Simulation summary

[DFT (r2SCAN)] tetragonal IMn2Pd5 (P-4m2, no. 115): magnetic moment = 0.10 μB/formula unit